DFT results

Formula, Space group, Theory, Result
triclinic CaHf15O31, #1, r²SCAN, average Bader charge of Ca 1.59 e; average Bader charge of Hf 2.73 e; average Bader charge of O -1.37 e
monoclinic VO2Te, #12, r2SCAN+U+rVV10, average Bader charge of V 2.17 e; average Bader charge of O -1.14 e; average Bader charge of Te 0.12 e
cubic Ba2SrIrO6, #225, r²SCAN, average Bader charge of Ba 1.61 e; average Bader charge of Sr 1.57 e; average Bader charge of Ir 2.32 e; average Bader charge of O -1.18 e
orthorhombic Rh2SiBi, #26, r²SCAN, average Bader charge of Rh -0.68 e; average Bader charge of Si 0.87 e; average Bader charge of Bi 0.49 e
EuCu4As2, R-3m, r²SCAN, average Bader charge of Eu 1.35 e; average Bader charge of Cu 0.11 e; average Bader charge of As -0.89 e
Co2ZrIn, Fm-3m, r²SCAN, average Bader charge of Co -0.68 e; average Bader charge of Zr 1.42 e; average Bader charge of In -0.05 e
rhombohedral W3Mo3Al2, #155, r²SCAN, average Bader charge of W -0.72 e; average Bader charge of Mo -0.24 e; average Bader charge of Al 1.44 e
Y3Ag2Zn, P4/mmm, r²SCAN, average Bader charge of Y 1.55 e; average Bader charge of Ag -1.58 e; average Bader charge of Zn -1.50 e
monoclinic SrCaNi, #11, r2SCAN+rVV10, average Bader charge of Sr 0.88 e; average Bader charge of Ca 0.78 e; average Bader charge of Ni -1.66 e
orthorhombic Au3Al, #71, r²SCAN, average Bader charge of Au -0.64 e; average Bader charge of Al 1.92 e
Bi2O3, Pbcn, r2SCAN+rVV10, average Bader charge of Bi 1.87 e; average Bader charge of O -1.25 e
Ca2Ag2Sn, P4/mbm, r²SCAN, average Bader charge of Ca 1.38 e; average Bader charge of Ag -0.95 e; average Bader charge of Sn -0.86 e